Computed values

At the optB88-vdW level, NaVSi2O6 (C2/c) shows a heat of formation of -2.74 eV atom⁻¹. At the r²SCAN+rVV10 level, Tl2HoYSe4 (P2/m) shows a conduction-band effective mass of 0.90 m0. At the DFT (r2SCAN) level, Ag1 Ga2 Mg3 (P4/mmm) shows a ρ × λ (worst axis) of 11.2 ×10⁻¹⁶ Ω m². According to DFT (r2SCAN), Ce1 K2 N4 Np1 (P2/m) has a density-of-states mass of conduction electrons of 5.2 m0, a Nc at room temperature of 3e+20 cm^-3, an energy separation to the next conduction band of the same spin of 0.00 eV, a hole effective mass mh* of 2.9 m0, a hole density-of-states effective mass of 2.8 m0 and a valence-band effective DOS at room temperature of 1.1e+20 cm^-3. According to r²SCAN+rVV10, Ca1 Cd3 Cl12 Cs4 (Im-3m) has a heat of formation of -2.07 eV atom⁻¹. At the DFT (r2SCAN) level, Sn1 Ti3 (Pm-3m) shows a cell volume per atom of 18.0 Å3/atom. According to DFT (r2SCAN), Ni1 Rh1 Sc1 Si3 (I4/mmm) has a density of states at the Fermi level of 0.34 per eV per atom. According to r²SCAN+rVV10, Bi2 Cd1 (C2/m) has an unscreened Drude ħω_p of 5.83 eV, a lowest bare plasma energy over all polarisations of 4.95 eV, a lowest bulk plasmon energy of 12.64 eV, a Q_LSP (−ε′/ε″) at 633 nm of 0.98, a percentage of solar radiation absorbed by an opaque slab of 22 % and a daylight transmission at 10 nm thickness of 16 %. According to hybrid DFT (HSE06), W on Ti's site in amorphous TiO2 (mean over sites) (remark: this method failed its lab check; a learned potential made the glass; only 3 of 6 sites gave a value) has an effective U for charge state +1 of 0.32 eV. At the r²SCAN shifted to the HSE06 gap level, Ca1 Ce1 N4 Y2 (P2/m) shows a theoretical optical absorption onset relative to Eg of 0.06 eV, a direct absorption onset at α = 10 μm⁻¹ of 2.00 eV, a direct absorption coefficient at 589 nm of 13 per μm and a photovoltaic efficiency limit of a 0.5 μm film from direct optical transitions of 30.4 %. At the PET-MAD-S 1.6 (machine-learned potential) level, Al3 As1 In1 P2 Sb1 (Amm2) (at 1.5 GPa) shows a lowest optical-branch frequency at the BZ center (negative for an imaginary mode) of 38.25 cm-1. At the OFR2 level, TiCuAl2 (R3m) shows a cell volume per atom of 14.7 Å3/atom. At the DFT (r2SCAN) level, Au1 Sc1 Zn1 (Immm) shows a σ_abs/V for a small spherical nanoparticle in water at λ = 400–700 nm of 22 μm²/μm³ and a σ_abs/V for a small spherical nanoparticle in water at λ = 700–1350 nm of 6.1 μm²/μm³. According to MACE-MPA-0+D3(BJ) (machine-learned potential), Al1 In1 O6 W1 (P-31c) (+1.2% biaxial strain in the (11-20) plane) has a cell volume per atom of 11.4 Å3/atom. According to r²SCAN+rVV10, P63/mmc Ru(0001) on I4/mmm Pa(110) has an ideal work of separation (W_sep) of 5.36 J m-2, a shortest interatomic distance across the interface of 2.48 Å and a CPD of 1.34 eV. At the r²SCAN+rVV10 level, Ag3 Br2 Cl6 Os1 (C2/m) shows a theoretical bandgap of 0.05 eV. At the r²SCAN+rVV10 with HSE06 band edges level, Pnma ZrGe(110) on C2/m Zn2V2O7(021) (remark: this method failed a lab check: a barrier's change between two metals on one substrate) shows an n-SBH of 0.27 eV and a p-SBH of 3.19 eV. At the r²SCAN+rVV10 shifted to the HSE06 gap level, C28H24Cd2N6O12 (P-1) shows a n(589 nm) at 26° from the a axis of 1.56, a RI at 589 nm (14° from the c axis) of 1.97 and a refractive index at 589 nm in a direction 43° from the b axis of 2.18. According to DFT (r2SCAN), Ni1 Sn1 Yb1 (Pnma) has a ρ of 9.68 g/cm3, a signed distance to the hull of all other phases (positive above) of -53 meV atom⁻¹, a cohesive energy per atom of 3.90 eV atom⁻¹ and a DOS(EF) of 1.00 per eV per atom. According to r²SCAN shifted to the HSE06 gap, Li1 O6 Ru1 Te1 (P42nm) has a refractive index at 589 nm (E ⊥ c) of 2.79 and an index of refraction along c at a wavelength of 589 nm of 2.80. According to DFT (r2SCAN), Sr2Mg3H10 (C2/m) has a bulk/shear modulus ratio of 1.49, a vl of 5.83 km/s, a transverse speed of sound of 3.47 km/s, a mean sound velocity vm of 3.84 km/s, a Debye temperature TD of 508 K and a minimum phonon thermal conductivity of 1.4 W/m-K. According to DFT (r2SCAN), Nb1 O1 Sc1 Zr2 (P4/mmm) has an average Bader volume of Sc of 11.5 Å^3, an average Bader volume of Zr of 18.1 Å^3, an average Bader volume of Nb of 30.2 Å^3 and an average Bader volume of O of 10.5 Å^3. At the DFT (r2SCAN) level, LiNp5S8 (P1) shows an energy above hull (E_hull) of 23 meV atom⁻¹, a cohesive energy per atom of 5.44 eV atom⁻¹, a ρ of 7.87 g/cm3 and a SOC-corrected formation energy of -2.015 eV atom⁻¹. According to r²SCAN + SOC, F11 Hf2 Na1 V1 (C2/m) has a V orbital moment for magnetization along the b axis of -0.031 Bohr magnetons. According to DFT (r2SCAN), a neutral Nb vacancy in Nb3Al2C (P4132) (Nb-rich) has a ΔM_tot of 0.0 Bohr magnetons. At the DFT (r2SCAN) level, Ba2NiTe2F2 (P-4m2) shows an abs(CQ) for Ni of 17.4 MHz, a highest pure quadrupole resonance frequency of nickel of 8.70 MHz, an EFG Vzz (Te) of -18.2 ×10²¹ V/m² and a Te quadrupolar asymmetry parameter ηQ of 0.74. At the r²SCAN+rVV10 level, Ca2SbSe (C2/m) shows a real part ε1 of the complex permittivity for 633 nm light of 1.9 and an imaginary part of the dielectric function at 633 nm of 1.8. According to r²SCAN+rVV10 with HSE06 band edges, a Fm-3m Al(111)/I4/mcm Ba3SiO5(001) stack, lattice match 3 (remark: this method failed a lab check: a barrier's change between two metals on one substrate) has an n-SBH of 1.99 eV and a p-SBH of 2.95 eV. At the DFT (r2SCAN) level, Au1 Pt1 Rh1 Y1 (Pmmm) shows an interband imaginary permittivity ε″ at 0.5 eV of 48, an interband imaginary permittivity ε″ at 0.75 eV of 16, an interband imaginary permittivity ε″ at 1 eV of 13, an interband imaginary permittivity ε″ at 1.25 eV of 19, an interband imaginary permittivity ε″ at 1.5 eV of 16 and an interband imaginary permittivity ε″ at 2 eV of 27. At the r²SCAN+rVV10 level, Pnma LaLuO3(100) on top of P-6m2 WN(10-12) (remark: this method missed its lab check) shows a zero-frequency relative permittivity of the film in the normal direction of 25.7. At the hybrid DFT (HSE06) level, O-site F in Ba2 Mg1 O7 Si2 (P-421m) (site 4e at 0.36 0.86 0.75) shows a (1+/1-) thermodynamic transition level above the valence band edge of 4.85 eV and a (1+/1-) thermodynamic transition level below the conduction band edge of 1.42 eV. According to r²SCAN with HSE06 band edges, a Sb-on-Mg antisite defect in wurtzite-derived Mg2SbN3 (remark: further charges may be stable) has a number of unpaired electrons (q = +3) of 0.00, a number of unpaired electrons (q = +2) of 1 and a number of unpaired electrons (q = +1) of 0.00.